1. Li8Fe4O11 (space group P1): the RPA on the spins' coupling (on r2SCAN+U's orbitals) RPA energy difference ΔE = E(AFM) − E(FM) -36 meV per magnetic atom